Simulation summary

## Ga6RuNiBa2 (R-3m)
r2SCAN results
nearest neighbours (Ni–Ga): 2.40 Å
nearest neighbours (Ru–Ga): 2.45 Å
nearest neighbours (Ba–Ga): 3.43 Å

## NaK2Rb3I6 (C2/m)
r2SCAN+rVV10 results
energy above hull: 11 meV/atom
cohesive energy: 2.84 eV/atom
density: 3.53 g/cm³
formation energy with spin-orbit coupling: -1.639 eV/atom

## Cu2BiYSr2O7 (Ima2)
r2SCAN results
energy above hull: 28 meV/atom
cohesive energy: 5.07 eV/atom
density: 6.60 g/cm³
formation energy with spin-orbit coupling: -2.141 eV/atom

## FeCoSr2O6 (I4/mmm)
r2SCAN+U results
field gradient Vzz (Sr): -1.34 ×10²¹ V/m²
field gradient's asymmetry (Sr): 0.00
quadrupole coupling size (Sr): 9.86 MHz
highest NQR line (Sr): 1.64 MHz
field gradient Vzz (Co): 9.89 ×10²¹ V/m²
field gradient's asymmetry (Co): 0.00

## VW14Mo (Cmmm)
r2SCAN results
shear modulus: 153 GPa
Young's modulus: 394 GPa
Poisson ratio: 0.29
density: 18 g/cm³
hydrostatic bulk modulus: 311 GPa
universal anisotropy index: 0.04

## Re2Mo2S7Te (Pm)
vdW-DF3-opt1 results
remark: doubtful: it includes the strain energy of another functional's geometry
energy of formation: -0.67 eV/atom

## TlSbSeS (P-1)
r2SCAN+rVV10 results
field gradient Vzz (Se): 25.2 ×10²¹ V/m²
field gradient's asymmetry (Se): 0.56
field gradient Vzz (S): -10.5 ×10²¹ V/m²
field gradient's asymmetry (S): 0.84
quadrupole coupling size (S): 17.6 MHz
highest NQR line (S): 9.79 MHz

## VSnAgO5 (C2/c), n-type carriers
r2SCAN with spin–orbit coupling results
Seebeck coefficient at 300 K (doping 1e+18 per cm³): -528 μV/K
Seebeck coefficient at 300 K (doping 1e+19 per cm³): -332 μV/K
Seebeck coefficient at 300 K (doping 1e+20 per cm³): -150 μV/K
Seebeck coefficient at 300 K (doping 1e+21 per cm³): -40 μV/K